Simulation summary

Ac(OH)2I (P21/m) was studied in r2SCAN+rVV10, where its distance to the next valence band equals 0.00 eV. Al2Co3Ta (P4/mmm) was studied in MACE-MPA-0 (machine-learned potential), where its elastic constant C44 equals 93.78 GPa, its Poisson's ratio (Hill average) equals 0.304, its longitudinal speed of sound in a polycrystal equals 5.876 km/s, its transverse speed of sound in a polycrystal equals 3.118 km/s and its elastic Debye temperature equals 446.6 K. Within r²SCAN, Ge3Ga2Si31 (Cm) (close pair) is found to have a shortest distance between the two Ga atoms of 2.452 Å. Sn2InI5 (I4/mcm) was studied in r2SCAN+rVV10 shifted to the HSE06 gap, where its refractive index at 589 nm (across c) equals 3.29 and its refractive index at 589 nm (along c) equals 3.04. Ni2ZrCd (P4/mmm) was studied in WC, where its density of states within about 0.2 eV of the Fermi level equals 0.707 states/eV per atom and its mean Fermi velocity equals 3.879 10⁵ m/s. A nitrogen substitutional on sulfur (N(S)) in wurtzite-stannite CdCu2SiS4 (2a site at (0, 0.71, 0.34)) was studied in HSE06 (remark: further charges may be stable), where its transition level above valence band (0/-1) equals 0.62 eV and its transition level below conduction band (0/-1) equals 1.71 eV. Within r2SCAN+rVV10, the (310) surface of Ni2MgTb2 (P4/mbm) (spin-unpolarized) is found to have a surface energy of 1.4 J/m². Within r²SCAN, ordered CdMnS0.5Se1.5 (P1) (+2.4% uniaxial deformation along [001], cell otherwise fixed) is found to have a mean electron mass of 0.19 electron masses. RhSc2K3O6 (C2/m) was studied in r²SCAN, where its energy above hull equals 22 meV/atom, its cohesive energy equals 5.18 eV/atom and its density equals 4.25 g/cm³. Within r2SCAN+rVV10, AlFrPo2 (C2/c) is found to have a distance to the next valence band of 0.16 eV. TaBaKS4 (P2_1/m) was studied in r2SCAN+rVV10, where its mean electron mass equals 1.30 electron masses. Pt2Ca5Ge (I4/mcm) was studied in r²SCAN, where its width of hyperbolic range equals 0.00 eV and its mean interband ε2 from 800 to 2500 nm equals 20. OsTaP (Pnma) was studied in MS-PBEl, where its density of states within about 0.4 eV of the Fermi level equals 0.363 states/eV per atom. FeCo2Ge2 (Pmma) was studied in r²SCAN, where its mean Bader charge (Fe) equals 0.31 e, its mean Bader charge (Co) equals -0.15 e and its mean Bader charge (Ge) equals 0.00 e. The (010) surface of AgPd5Ca6 (Cmmm) (t_film = 7.4 Å) was studied in GGA-PBEsol (remark: doubtful), where its density of states within about 0.2 eV of the Fermi level equals 0.325 states/eV per atom. Within r²SCAN, BaZnBO3F (P-6) is found to have a mean phonon frequency (Ba) of 97 cm-1, a mean phonon frequency (Zn) of 191 cm-1, a mean phonon frequency (B) of 903 cm-1, a mean phonon frequency (O) of 483 cm-1 and a mean phonon frequency (F) of 207 cm-1. A barium substitutional on indium (Ba(In)) in GaInZnO4 (R3m) was studied in HSE06 (remark: further charges may be stable), where its transition level above valence band (0/-1) equals 0.53 eV and its transition level below conduction band (0/-1) equals 2.50 eV. Within r2SCAN with HSE06 band edges, a potassium substitutional on barium (K(Ba)) in MgBa2B6O12 (R-3) (defect formation energy minimized over growth conditions) (remark: further charges may be stable) is found to have a formation energy with Fermi level in mid gap of 0.00 eV. Neutral interstitial nitrogen (N(i)) in Ga4Zn5Ag (R-3m) (40-atom simulation cell, with respect to the elemental phases) was studied in PET-MAD-S 1.6 (machine-learned potential), where its defect formation energy equals 0.6 eV. NiZnF6 (R-3) was studied in r2SCAN+rVV10, where its density equals 4.60 g/cm³, its energy above competing phases equals -99 meV/atom and its cohesive energy equals 3.54 eV/atom. In5IrHf (P4/mmm) was studied in GGA-PBEsol, where its density of states within about 0.2 eV of the Fermi level equals 0.449 states/eV per atom, its shear modulus (Hill average) equals 32.97 GPa, its Young's modulus (Hill average) equals 88.97 GPa, its elastic constant C11 equals 155.1 GPa, its elastic constant C12 equals 57.36 GPa and its elastic constant C13 equals 80.01 GPa. Within r²SCAN, WSc6Sb2 (P-62m) is found to have a states at Fermi level with spin-orbit coupling of 0.37 per eV per atom. Within r2SCAN+rVV10, Sc2Te3 (Immm) (remark: without LO-TO splitting) is found to have a top optical phonon of 243 cm⁻¹. C17H22N2O2 (P1) was studied in HSE06, where its calculated least direct gap equals 4.85 eV and its calculated band gap with spin-orbit coupling equals 4.45 eV.